{"compound": "Hg1 Nd2 O4", "space_group": "C2/m", "method": "r2SCAN meta-GGA", "static k value": 12.3}
{"compound": "ScHf2AlC", "space_group": "P4/mmm", "method": "r2SCAN meta-GGA", "C_abs/V of a small sphere in water (400–700 nm) [μm²/μm³]": 7.4, "C_abs/V of a small sphere in water (700–1350 nm) [μm²/μm³]": 3.6}
{"compound": "Ag1 Al5 Pt1 Sr1", "space_group": "Imm2", "method": "r2SCAN meta-GGA", "density of states at the Fermi level with spin-orbit coupling [per eV per atom]": 0.26}
{"compound": "Ga1 Rh2 Zn1", "space_group": "Pmma", "method": "r2SCAN meta-GGA", "Vzz at the Zn nucleus [×10²¹ V/m²]": 0.93, "η of the EFG at Zn": 0.22, "absolute value of eQV_zz/h at the zinc nucleus [MHz]": 2.73, "highest nuclear quadrupole resonance frequency of zinc [MHz]": 0.812, "Vzz at the Ga nucleus [×10²¹ V/m²]": -1.33, "η of the EFG at Ga": 0.32}
{"compound": "alpha-quartz SiO2", "space_group": "P3_221", "system": "As_Si-C_O", "method": "HSE06 hybrid DFT", "remark": "As_Si–C_O can rearrange into a lower defect", "metastable (−/2−) double acceptor level above the valence band [eV]": 7.58, "metastable (−/2−) double acceptor level below the conduction band [eV]": 0.20}
{"compound": "Ag4 Mg6 Sr1", "space_group": "P-6m2", "method": "r2SCAN meta-GGA", "ε″ (interband, 0.5 eV)": 135, "ε″ (interband, 0.75 eV)": 63, "ε″ (interband, 1 eV)": 30, "ε″ (interband, 1.25 eV)": 19, "ε″ (interband, 1.5 eV)": 12, "ε″ (interband, 2 eV)": 6.6}
{"compound": "Ag1 N1 V1 Zr2", "space_group": "P4/mmm", "method": "r2SCAN meta-GGA", "mean imaginary dielectric constant ε₂ due to interband transitions at wavelengths of 800 to 2500 nm": 25}
{"compound": "Ni1 P4 Ru3", "space_group": "Pm", "method": "r2SCAN meta-GGA", "Vzz at the Ni nucleus [×10²¹ V/m²]": 2.25, "η of the EFG at Ni": 0.66, "absolute value of eQV_zz/h at the nickel nucleus [MHz]": 8.82, "highest nuclear quadrupole resonance frequency of nickel [MHz]": 4.72}
{"compound": "Al1 Cu1 Y1 Zn1", "space_group": "F-43m", "method": "r2SCAN meta-GGA", "plasma frequency ωp [eV]": 5.94, "rms electron group velocity at EF [×10⁵ m/s]": 9.49, "resistivity–mean free path product (ρλ) [×10⁻¹⁶ Ω m²]": 13.2}
{"compound": "Cu2GeF8", "space_group": "C2/m", "method": "HSE06 hybrid DFT", "calculated Eg (monolayer) [eV]": 5.11}
{"compound": "K4 O4 Sn1", "space_group": "P-1", "system": "F_O, 2i, frac. coords. 0.03 0.8 0.88, growth conditions minimizing the defect's E_form", "method": "r2SCAN with HSE06 band edges", "remark": "further charges may be stable", "formation energy in the +1 charge state with the Fermi level at the valence band maximum [eV]": -1.57, "formation energy in the 0 charge state with the Fermi level at the valence band maximum [eV]": 1.62, "formation energy in the -1 charge state with the Fermi level at the valence band maximum [eV]": 4.75}
{"compound": "MnVO4·H2O", "space_group": "C2/c", "method": "r2SCAN+U", "magnetization M [μ_B/atom]": 0.00}
{"compound": "La4 Ni2 Pd1", "space_group": "Cc", "method": "r2SCAN meta-GGA", "cell volume per atom [Å³ per atom]": 25.6}
{"compound": "BaB2Se4", "space_group": "Cc", "system": "K on Ba's site", "method": "r2SCAN+rVV10 with HSE06 band edges", "remark": "further charges may be stable", "(0/−) acceptor level above the valence band [eV]": 0.56, "(0/−) acceptor level below the conduction band [eV]": 2.36}
{"compound": "In3 O6 Sn1", "space_group": "R-3", "method": "r2SCAN meta-GGA", "modulus of rigidity [GPa]": 51.6, "Young modulus [GPa]": 139, "negative ratio of transverse to axial strain": 0.35, "ρ_calc [g cm⁻³]": 6.88, "bulk modulus under hydrostatic loading [GPa]": 151, "universal elastic anisotropy (AU)": 0.33}
{"compound": "Mg2 O1 Se1", "space_group": "Pmmn", "system": "O_i, in the growth environment that most promotes this defect", "method": "r2SCAN with HSE06 band edges", "remark": "further charges may be stable", "formation energy in the 0 charge state with the Fermi level at the valence band maximum [eV]": 2.06, "formation energy in the -1 charge state with the Fermi level at the valence band maximum [eV]": 4.74, "formation energy in the -2 charge state with the Fermi level at the valence band maximum [eV]": 6.66}
{"compound": "amorphous 64.2ZrO2-30.5SiO2-5.3Y2O3 (mol%)", "method": "r2SCAN+rVV10", "remark": "a learned potential made the glass; this method failed its lab check; its conductivities tend to be low", "Allen-Feldman thermal conductivity at 600 K [W m⁻¹ K⁻¹]": 0.998}
{"compound": "triclinic RuP4", "system": "at T = 600 K", "method": "r2SCAN meta-GGA", "phonon frequency at which cumulative κ_lat reaches 50% of the total [cm-1]": 98, "phonon frequency at which cumulative κ_lat reaches 90% of the total [cm-1]": 186}
{"compound": "F6 Na1 Tc1 Tl1", "space_group": "P-31c", "method": "r2SCAN meta-GGA", "cell volume per atom [Å³ per atom]": 18.2}
{"compound": "Cu2 Ni2 P4 Sr3", "space_group": "P-3m1", "method": "r2SCAN meta-GGA", "ε″ (interband, 3 eV)": 6.9, "ε″ (interband, 5 eV)": 6.7}
{"compound": "Cl8 Co2 Fr3", "space_group": "R-3m", "method": "r2SCAN+U+rVV10", "calculated Eg^SOC [eV]": 0.00}
{"compound": "La2Zn5In", "space_group": "Cmcm", "method": "r2SCAN meta-GGA", "unscreened Drude plasma energy [eV]": 2.65, "lowest unscreened intraband plasma energy over electric-field directions [eV]": 2.29, "position of the lowest plasmon resonance [eV]": 12.12, "localised surface plasmon Q factor (−ε1/ε2) for 633 nm light": 0.11, "solar-weighted absorptance of an optically thick sample [%]": 40, "T_lum (film thickness 10 nm) [%]": 22}
{"compound": "As2 La2 Mn1 S2 Zn1", "space_group": "P-4m2", "system": "(100) biaxial strain, ε = +1%", "method": "DFT (PBEsol)", "cell volume per atom [Å³ per atom]": 22.2}
{"compound": "NaBrO2·3H2O", "space_group": "P-1", "system": "hole transport", "method": "HSE06 with spin–orbit coupling", "remark": "The holes are so heavy that they may hop rather than move in bands, which the calculation assumes", "Seebeck coefficient α for a doping density of 1e+18/cm³ at 300 K [μV/K]": 680, "Seebeck coefficient α for a doping density of 1e+19/cm³ at 300 K [μV/K]": 482, "Seebeck coefficient α for a doping density of 1e+20/cm³ at 300 K [μV/K]": 285, "Seebeck coefficient α for a doping density of 1e+21/cm³ at 300 K [μV/K]": 102}
{"compound": "Co1 O8 Sb1 Sr4", "space_group": "Cmmm", "system": "at T = 300 K", "method": "r2SCAN+U", "phonon frequency below which 50% of the heat is carried for a grain size of 100 nm [cm-1]": 122, "phonon frequency below which 90% of the heat is carried for a grain size of 100 nm [cm-1]": 362}
{"compound": "BaZn2AlSi", "space_group": "Imm2", "method": "r2SCAN meta-GGA", "shortest Zn–Zn distance [angstrom]": 2.61, "distance between the nearest aluminum and silicon atoms [angstrom]": 2.62, "distance between the nearest barium and silicon atoms [angstrom]": 3.35}
{"compound": "Ca1 Pt1 Si2", "space_group": "Cmcm", "method": "r2SCAN meta-GGA", "mean imaginary dielectric constant ε₂ due to interband transitions at wavelengths of 800 to 2500 nm": 26}
{"compound": "As2 Cu1 Se1", "space_group": "P3m1", "method": "r2SCAN+rVV10", "bandwidth of hyperbolic dispersion [eV]": 0.00, "mean imaginary dielectric constant ε₂ due to interband transitions at wavelengths of 800 to 2500 nm": 12}
{"compound": "ordered Cs0.25K0.25Na0.5MgP", "space_group": "I4mm", "method": "PET-OMAD-S (machine-learned potential)", "elastic stiffness constant C44 [GPa]": 8.67, "isotropic Poisson ratio (VRH)": 0.254, "longitudinal sound velocity vl (polycrystalline) [km/s]": 4.255, "aggregate shear-wave velocity VS [km/s]": 2.443, "θD from elastic constants [K]": 277.2}
{"compound": "Al2 O4 Pd1", "space_group": "I-42d", "method": "a learned potential, at 300 K with vibrations, on a structure that the potential relaxed and DFT didn't", "finite-temperature volume V at 300 K (MLIP, vibrations included) [Å³ per atom]": 13.01}
{"compound": "As1 S1 Se1", "space_group": "C2/m", "method": "HSE06 with spin–orbit coupling", "600 K conductivity-to-relaxation-time ratio (undoped) [×10¹⁸ per Ω m s]": 0.012, "900 K conductivity-to-relaxation-time ratio (undoped) [×10¹⁸ per Ω m s]": 0.23}
{"compound": "Ga2 Ge1 Sr2", "space_group": "C2/m", "method": "r2SCAN meta-GGA", "mean imaginary dielectric constant ε₂ due to interband transitions at wavelengths of 800 to 2500 nm": 19}